{"formula": "LaN", "sg": "Cmcm, no. 63", "xc": "GGA-PBE", "unit cell volume (8 atoms) [Å³]": 165.5}
{"formula": "AgCu3Al4", "sg": "Cmmm, no. 65", "xc": "r2SCAN+SOC", "unit cell volume [Å³]": 222.4, "number of formula units Z": 2}
{"formula": "Mg2CdZnTe4", "sg": "Pm", "xc": "HSE", "unit-cell volume (8 atoms) [Å³]": 262.8, "volume per atom [Å³]": 32.84}
{"formula": "In5P3As2", "sg": "I-4m2", "xc": "PET-OMAD-S+D3(BJ) (machine-learned potential)", "unit cell volume [Å³]": 514.6, "number of atoms in the cell": 20}
{"formula": "BaAl2TiO6", "sg": "P4/mmm, no. 123", "xc": "GGA-PBE", "volume of the conventional unit cell (Z = 1) [Å³]": 106.5}
{"formula": "CaTaNO2", "sg": "Imma", "xc": "HSE", "unit cell volume (Z = 4) [Å³]": 255.7}
{"formula": "Mg10TiSnO8(BO3)4", "sg": "C2/m, no. 12", "xc": "r²SCAN", "volume of the unit cell [Å³]": 1391, "number of formula units Z": 4}
{"formula": "CuCr4VS8", "sg": "P3m1, no. 156", "xc": "r²SCAN", "unit cell volume (Z = 1) [Å³]": 240.8, "volume per atom [Å³]": 17.20}
{"formula": "Fe2CoGa", "sg": "F-43m, no. 216", "xc": "GGA-PBE", "volume of the unit cell [Å³]": 188.2, "number of formula units Z": 4, "volume per atom [Å³]": 11.76}
{"formula": "Na3ScF6", "sg": "Fm-3m, no. 225", "xc": "DFT-LDA", "volume of the conventional unit cell [Å³]": 542.2, "number of atoms in the cell": 40}
{"formula": "LiScSi2O6 pyroxene", "sg": "C2/c, no. 15", "xc": "MACE-MPA-0 (machine-learned potential)", "unit cell volume [Å³]": 458.2, "number of atoms in the cell": 40}
{"formula": "BiZr31O64", "sg": "Amm2, no. 38", "xc": "r²SCAN", "unit-cell volume (384 atoms) [Å³]": 4370, "volume per atom [Å³]": 11.38}
{"formula": "KNiCu5AlAs2", "sg": "R3m, no. 160", "xc": "r²SCAN", "unit cell volume (hexagonal axes) [Å³]": 956.4, "number of formula units Z": 6, "volume per atom [Å³]": 15.94}
{"formula": "ZrNb2MoSi4", "sg": "R-3m", "xc": "GGA-PBEsol", "unit cell volume (hexagonal axes, 24 atoms) [Å³]": 403.4}
{"formula": "MnInAl2", "sg": "I4/mmm, no. 139", "xc": "DFT-LDA", "unit cell volume [Å³]": 120.3, "number of formula units Z": 2, "volume per atom [Å³]": 15.04}
{"formula": "LiAgCdGeSe3Te", "sg": "P1, no. 1", "xc": "r²SCAN", "conventional cell volume [Å³]": 215.0, "number of atoms in the cell": 8}
{"formula": "ordered In0.5Ga0.25Al0.25N", "sg": "Pm, no. 6", "xc": "TPSS", "unit cell volume (8 atoms) [Å³]": 107.6}
{"formula": "Pd12In3Pb", "sg": "Im-3m", "xc": "MACE-MPA-0 (machine-learned potential)", "conventional cell volume [Å³]": 544.6, "number of formula units Z": 2}
{"formula": "BaSrPt4GeSb3", "sg": "I212121, no. 24", "xc": "GGA-PBEsol", "unit cell volume (Z = 4) [Å³]": 896.7, "volume per atom [Å³]": 22.42}
{"formula": "Pd6Se", "sg": "Pnma, no. 62", "xc": "r2SCAN+rVV10", "conventional cell volume (Z = 4) [Å³]": 439.3, "volume per atom [Å³]": 15.69}
{"formula": "Cs2K2Sr2Ti3Ta2O14F2", "sg": "Fmm2, no. 42", "xc": "r2SCAN+rVV10", "volume of the unit cell (108 atoms) [Å³]": 1476, "volume per atom [Å³]": 13.67}
{"formula": "FeB-type ZrSi", "xc": "PET-MAD-S 1.6 (machine-learned potential)", "unit cell volume (Z = 4) [Å³]": 141.6, "volume per atom [Å³]": 17.70}
{"formula": "YInPt2O7", "sg": "Imma, no. 74", "xc": "HSE", "conventional cell volume [Å³]": 507.8, "number of formula units Z": 4}
{"formula": "ordered RbCl0.5Br0.5", "sg": "P4/mmm, no. 123", "xc": "TPSS", "cell volume (4 atoms) [Å³]": 165.0}